Calculated properties

Q: What does r2SCAN meta-GGA give for Na4FeO4 (space group P-1)?
A: The electron eff. mass (35° off the (100) normal) is 3.6 mₑ and the electron effective mass me* at 45° from the (001) normal is 37 mₑ.